{"compound": "MgV4S8", "space_group": "F-43m", "system": "T = 600 K", "method": "DFT-r2SCAN", "cubic forces at classical thermal displacements percent of harmonic": 23, "four phonon percent of heat carrying phonons scattering": 5, "tunnelling percent of conductivity": 5}
{"compound": "Gd3InO6", "space_group": "R-3", "system": "at 600 K", "method": "DFT-r2SCAN", "cubic forces at classical thermal displacements percent of harmonic": 22, "four phonon percent of heat carrying phonons scattering": 6, "tunnelling percent of conductivity": 12}
{"compound": "beta-InSe", "system": "T = 300 K", "method": "r2SCAN+rVV10", "cubic forces at classical thermal displacements percent of harmonic": 19, "four phonon percent of heat carrying phonons scattering": 17, "tunnelling percent of conductivity": 0.00}
{"compound": "SnF4", "space_group": "I4_1/a", "system": "T = 600 K", "method": "DFT-r2SCAN", "cubic forces at classical thermal displacements percent of harmonic": 21, "four phonon percent of heat carrying phonons scattering": 13, "tunnelling percent of conductivity": 25}
{"compound": "BaAgAuSnSe4", "space_group": "C2", "system": "T = 300 K", "method": "r2SCAN+rVV10", "cubic forces at classical thermal displacements percent of harmonic": 23, "four phonon percent of heat carrying phonons scattering": 20, "tunnelling percent of conductivity": 15}
{"compound": "SrScO(AsO4)", "space_group": "C2/c", "system": "at 300 K", "method": "DFT-r2SCAN", "cubic forces at classical thermal displacements percent of harmonic": 16, "four phonon percent of heat carrying phonons scattering": 14, "tunnelling percent of conductivity": 16}
{"compound": "CsSb(PO4)2", "space_group": "P-3", "system": "T = 600 K", "method": "DFT-r2SCAN", "cubic forces at classical thermal displacements percent of harmonic": 19, "four phonon percent of heat carrying phonons scattering": 29, "tunnelling percent of conductivity": 25}
{"compound": "BaTi2O5", "space_group": "Pnma", "system": "T = 600 K", "method": "DFT-r2SCAN", "cubic forces at classical thermal displacements percent of harmonic": 20, "four phonon percent of heat carrying phonons scattering": 10, "tunnelling percent of conductivity": 32}
{"compound": "Ca2(BO3)Cl", "space_group": "P2_1/c", "system": "T = 600 K", "method": "DFT-r2SCAN", "cubic forces at classical thermal displacements percent of harmonic": 20, "four phonon percent of heat carrying phonons scattering": 15, "tunnelling percent of conductivity": 26}
{"compound": "CeRu4P12", "space_group": "Im-3", "system": "T = 300 K", "method": "DFT-r2SCAN", "cubic forces at classical thermal displacements percent of harmonic": 13, "four phonon percent of heat carrying phonons scattering": 4, "tunnelling percent of conductivity": 2}
{"compound": "Y3ScO6", "space_group": "Ia-3", "system": "T = 600 K", "method": "DFT-r2SCAN", "cubic forces at classical thermal displacements percent of harmonic": 20, "four phonon percent of heat carrying phonons scattering": 4, "tunnelling percent of conductivity": 20}
{"compound": "CuIrSiS4", "space_group": "Imma", "system": "T = 300 K", "method": "DFT-r2SCAN", "cubic forces at classical thermal displacements percent of harmonic": 14, "four phonon percent of heat carrying phonons scattering": 6, "tunnelling percent of conductivity": 1}
{"compound": "Ca3NiMnO6", "space_group": "R-3c", "system": "T = 300 K", "method": "r2SCAN+U", "cubic forces at classical thermal displacements percent of harmonic": 14, "four phonon percent of heat carrying phonons scattering": 6, "tunnelling percent of conductivity": 13}
{"compound": "Mg3MnO4", "space_group": "Pmmm", "system": "T = 600 K", "method": "r2SCAN+U", "cubic forces at classical thermal displacements percent of harmonic": 19, "four phonon percent of heat carrying phonons scattering": 14, "tunnelling percent of conductivity": 9}
{"compound": "Ba5Se4S", "space_group": "Immm", "system": "at 300 K", "method": "r2SCAN+rVV10", "cubic forces at classical thermal displacements percent of harmonic": 20, "four phonon percent of heat carrying phonons scattering": 11, "tunnelling percent of conductivity": 4}
{"compound": "Zn2GeF8", "space_group": "C2/m", "system": "at 300 K", "method": "DFT-r2SCAN", "cubic forces at classical thermal displacements percent of harmonic": 17, "four phonon percent of heat carrying phonons scattering": 18, "tunnelling percent of conductivity": 14}
{"compound": "KYbSiS4", "space_group": "P2_1", "system": "T = 300 K", "method": "DFT-r2SCAN", "cubic forces at classical thermal displacements percent of harmonic": 19, "four phonon percent of heat carrying phonons scattering": 9, "tunnelling percent of conductivity": 9}
{"compound": "BaCa2Sb2", "space_group": "P-3m1", "system": "T = 600 K", "method": "r2SCAN+rVV10", "cubic forces at classical thermal displacements percent of harmonic": 28, "four phonon percent of heat carrying phonons scattering": 16, "tunnelling percent of conductivity": 4}
{"compound": "Mg4B6O12Se", "space_group": "I-43m", "system": "T = 600 K", "method": "DFT-r2SCAN", "cubic forces at classical thermal displacements percent of harmonic": 16, "four phonon percent of heat carrying phonons scattering": 7, "tunnelling percent of conductivity": 14}
{"compound": "Zn3Se2S", "space_group": "Cc", "system": "T = 600 K", "method": "DFT-r2SCAN", "cubic forces at classical thermal displacements percent of harmonic": 30, "four phonon percent of heat carrying phonons scattering": 23}
{"compound": "Au2SnF8", "space_group": "P-1", "system": "T = 300 K", "method": "r2SCAN+rVV10", "cubic forces at classical thermal displacements percent of harmonic": 18, "four phonon percent of heat carrying phonons scattering": 23, "tunnelling percent of conductivity": 13}
{"compound": "Gd4Si3S12", "space_group": "R3c", "system": "T = 600 K", "method": "DFT-r2SCAN", "cubic forces at classical thermal displacements percent of harmonic": 22, "four phonon percent of heat carrying phonons scattering": 28, "tunnelling percent of conductivity": 65}
{"compound": "AuAlS2", "space_group": "R-3m", "system": "T = 300 K", "method": "DFT-r2SCAN", "cubic forces at classical thermal displacements percent of harmonic": 16, "four phonon percent of heat carrying phonons scattering": 16, "tunnelling percent of conductivity": 1}
{"compound": "NbBO4", "space_group": "I41/amd", "system": "at 300 K", "method": "DFT-r2SCAN", "cubic forces at classical thermal displacements percent of harmonic": 10, "four phonon percent of heat carrying phonons scattering": 2, "tunnelling percent of conductivity": 1}